Calculated properties

r²SCAN gives a neutral N vacancy (V_N) in hexagonal N4Si2W (P-6m2) a vacancy-induced change in total magnetic moment of 1 Bohr magnetons.
r²SCAN+rVV10 gives a neutral S vacancy in perovskite BaZrS3 (Pnma) a vacancy-induced change in total magnetic moment of 0.00 Bohr magnetons.
r²SCAN+rVV10 gives a neutral Te vacancy (V_Te) in orthorhombic BiSc3Te2 (Immm) a vacancy-induced change in total magnetic moment of 0.00 Bohr magnetons.
r²SCAN gives a neutral In vacancy in In2Ti6N7 (P-3m1) a vacancy-induced change in total magnetic moment of 0.00 Bohr magnetons.
r²SCAN gives a neutral S vacancy (V_S) in tetragonal S4SiZn2 (I-4) a vacancy-induced change in total magnetic moment of 0.00 Bohr magnetons.
r²SCAN gives a neutral N vacancy (V_N) in trigonal zinc titanium nitride (P3m1) a vacancy-induced change in total magnetic moment of 0.98 Bohr magnetons.
r²SCAN+U predicts that a neutral O vacancy in Sr2NiIrO6 (Pmn21) has a vacancy-induced change in total magnetic moment of 0.01 Bohr magnetons.
r²SCAN gives a neutral O vacancy (V_O) in monoclinic O12Rb2Ta2TeW (C2/m) a vacancy-induced change in total magnetic moment of 0.00 Bohr magnetons.
r²SCAN+U predicts that a neutral O vacancy (V_O) in trigonal nickel tantalate (P321) has a vacancy-induced change in total magnetic moment of 0.00 Bohr magnetons.
r²SCAN gives a neutral O vacancy (V_O) in olivine-type GeNaO4Sm (remark: 4f moments left out) a vacancy-induced change in total magnetic moment of 0.00 Bohr magnetons.
r²SCAN predicts that a neutral Te vacancy (V_Te) in tetragonal Cd2SiTe4 (I-42m) has a vacancy-induced change in total magnetic moment of 0.00 Bohr magnetons.
r²SCAN predicts that a neutral N vacancy (V_N) in orthorhombic AsFe2LaN (Cmcm) has a vacancy-induced change in total magnetic moment of 0.00 Bohr magnetons.
HSEsol predicts that a neutral O vacancy (V_O) in α-strontium metasilicate has a vacancy-induced change in total magnetic moment of 0.00 Bohr magnetons.
r²SCAN gives a neutral B vacancy (V_B) in perovskite-type BRh3Y (Pm-3m) a vacancy-induced change in total magnetic moment of -3.21 Bohr magnetons.